First-principles data

Crystal  Symmetry  Functional  Remark  Result
WReSe4  P-6m2  PBE  -  magnetic moment 0.49 μB per formula unit
rhombohedral LaFe₂Si  R-3m  r2SCAN  -  total magnetic moment per formula unit 0.00 μB
CsCe12O24  P2/m  r2SCAN  the magnetic order is undecided  magnetic moment 1.00 μB per formula unit
tetragonal CrNi₂Rh  P4/mmm  r2SCAN+rVV10  doubtful  net moment 1.36 μB per formula unit